Calculated properties

HSE06 hybrid DFT run on Cd2HgZnSe4 [Cm] (remark: without LO-TO splitting) finished: highest-frequency Γ mode without LO–TO splitting = 202 1/cm
r²SCAN + spin-orbit coupling run on tetragonal CuThPO [P4/nmm] (remark: The undoped crystal's own electrons and holes change the coefficient by 10 μV/K or more up to 10²⁰ per cm³ at 300 K, up to 10²⁰ at 600 K and up to 10²⁰ at 900 K, and the second set's often at heavier doping and lower temperature too. Those values, of which some even have their sign reversed, hang on the overlap, and on giving electrons and holes the same relaxation time. r2SCAN can close a real gap) finished: Seebeck coefficient at zero doping and T = 300 K = -1 μV K⁻¹, Seebeck coefficient at zero doping and T = 600 K = -1 μV K⁻¹, Seebeck coefficient at zero doping and T = 900 K = 3 μV K⁻¹
r²SCAN + spin-orbit coupling run on rhombohedral MoVTa₃Se₁₀ [R3m] finished: V orbital moment for magnetization along the c axis = -0.010 Bohr magnetons
r2SCAN meta-GGA run on monoclinic CdZn₂CoMg₂ [C2/m] finished: lowest Γ-point phonon frequency excluding acoustic modes (imaginary reported as negative) = 57.60 1/cm
r2SCAN meta-GGA run on K2Cu3(SeO3)4 [P-1], (010) surface, ending in K over O finished: direction-averaged surface stress (tensile positive) = 0.1 N/m
rev-vdW-DF2 run on tetragonal Ir₃Ta [I4/mmm] finished: DOS near EF (about ±0.2 eV) = 0.551 states/eV per atom
r2SCAN meta-GGA run on tetragonal Ni₄SrAs₃ [P4/mmm] finished: second-order elastic constant C11 = 166 GPa, second-order elastic constant C12 = 61.4 GPa, second-order elastic constant C13 = 77.7 GPa, second-order elastic constant C33 = 99.7 GPa, second-order elastic constant C44 = 30.3 GPa, second-order elastic constant C66 = 20.4 GPa
HSE06+BSE run on α-CF4 [C2/c], at 2 GPa finished: lowest direct exciton binding energy = 3.378 eV, lowest optically allowed excitonic transition energy = 9.933 eV, refractive index n at 589 nm with electron-hole interaction = 1.380